First-principles data

Q: What does r²SCAN+D3(BJ) give for gold difluoride in Cmce?
A: The conventional cell volume (12 atoms) is 182.2 Å³.

Task: estimate the PET-OMAD-S (machine-learned potential) result for NbTaMo$_{2}$ in Cmmm.
Answer: unit cell volume 130.7 Å³ and number of atoms in the cell 8

Q: What does DFT (PBEsol) give for PbZn$_{3}$S$_{2}$Se$_{2}$ in Cmm2?
A: The unit cell volume is 370.3 Å³ and the number of atoms in the cell is 16.

Task: estimate the DFT (r2SCAN) result for IrWO$_{4}$ in I4$_{1}$md.
Answer: volume of the unit cell 268.6 Å³ and number of formula units Z 4

Q: What does hybrid DFT (HSE06) give for In$_{2}$MoO$_{5}$ in C2/c?
A: The unit cell volume is 401.9 Å³, the number of atoms in the cell is 32 and the volume per atom is 12.56 Å³.

Q: What does HSE06+D3 give for Bi$_{4}$Te$_{3}$Se$_{3}$ in R3m?
A: The volume of the conventional unit cell (hexagonal axes) is 889.8 Å³, the number of formula units Z is 3 and the volume per atom is 29.66 Å³.

Task: estimate the DFT (r2SCAN) result for ScHfGe4 in Amm2.
Answer: volume of the unit cell (12 atoms) 216.8 Å³

Task: estimate the DFT (r2SCAN) result for SrCa$_{2}$N$_{2}$ in P$\bar{3}$m1.
Answer: conventional cell volume (Z = 1) 92.25 Å³

Task: estimate the DFT (PBEsol) result for BaSr$_{5}$N$_{3}$H$_{3}$ in P31m.
Answer: volume of the unit cell (Z = 1) 233.6 Å³

Q: What does HSE06+D3 give for C2MgN2Se2 in P21/c?
A: The conventional cell volume is 288.1 Å³, the number of atoms in the cell is 14 and the volume per atom is 20.58 Å³.

Task: estimate the MACE-MPA-0 (machine-learned potential) result for Hf$_{3}$TiZr$_{4}$O$_{4}$ in P3m1.
Answer: volume of the conventional unit cell 184.6 Å³, number of atoms in the cell 12 and volume per atom 15.39 Å³

Task: estimate the MACE-MPA-0 (machine-learned potential) result for Cs$_{2}$MnCl$_{5}$Br in I4mm.
Answer: cell volume V (18 atoms) 610.0 Å³

Q: What does DFT (r2SCAN) give for HfZrPd6 in P63/mmc?
A: The unit cell volume is 254.2 Å³ and the number of atoms in the cell is 16.

Q: What does r²SCAN+rVV10 give for CsTlF2 in P21/c?
A: The volume of the unit cell (16 atoms) is 381.8 Å³.

Task: estimate the MACE-MPA-0 (machine-learned potential) result for Ni7AuAl4 in Pm.
Answer: cell volume V (Z = 1) 146.2 Å³

Task: estimate the r²SCAN+rVV10 result for LiGaGe in P63mc.
Answer: conventional cell volume 101.2 Å³, number of formula units Z 2 and volume per atom 16.87 Å³

Q: What does r²SCAN+D4 give for C$_{4}$H$_{9}$NSe$_{3}$ in P2$_{1}$2$_{1}$2$_{1}$?
A: The volume of the conventional unit cell (68 atoms) is 921.8 Å³.

Task: estimate the optB86b-vdW result for Zn$_{4}$RhNi in I4/mmm.
Answer: cell volume 191.1 Å³ and number of atoms in the cell 12

Task: estimate the SCAN result for NiSn in Pm$\bar{3}$m.
Answer: unit cell volume 31.27 Å³, number of formula units Z 1 and volume per atom 15.63 Å³

Q: What does r²SCAN+D4 give for H$_{4}$POBr in P1?
A: The unit cell volume (Z = 1) is 102.1 Å³ and the volume per atom is 14.59 Å³.

Task: estimate the DFT (r2SCAN) result for Tl$_{2}$Cu$_{6}$Zn$_{2}$Te$_{9}$ in Immm.
Answer: cell volume (38 atoms) 1004 Å³

Q: What does Stillinger-Weber (force field) give for Hg$_{2}$Zn$_{3}$CdS$_{2}$Se$_{4}$ in P1?
A: The cell volume is 291.4 Å³ and the number of formula units Z is 1.

Task: estimate the rVV10 result for α-nitrogen (N).
Answer: cell volume 157.9 Å³ and number of atoms in the cell 8

Q: What does DFT (r2SCAN) give for Ca$_{2}$LaYGa$_{2}$O$_{8}$ in Pmc2$_{1}$?
A: The unit-cell volume is 412.7 Å³, the number of formula units Z is 2 and the volume per atom is 14.74 Å³.